First-principles data

rhombohedral MgSc2S4 [R3m] by LDA -> unit cell volume (hexagonal axes, 21 atoms) 454.7 Å³, volume per atom 21.65 Å³
trigonal MoTiVS6 [P3m1] by HSE06+D3(BJ) -> unit cell volume 151.7 Å³, number of formula units Z 1